{"formula": "calcium tantalum nitride (CaTaN2)", "sg": "No. 166", "xc": "anisotropic Eliashberg theory in r2SCAN", "r2SCAN superconducting critical temperature from the anisotropic Eliashberg equations [K]": 16.2}
{"formula": "PdSbTe", "sg": "No. 198", "xc": "anisotropic Eliashberg theory in r2SCAN", "r2SCAN superconducting critical temperature from the anisotropic Eliashberg equations [K]": 0.0, "experiment": "PdSbTe (phase not stated): superconducting temperature 1.2 K"}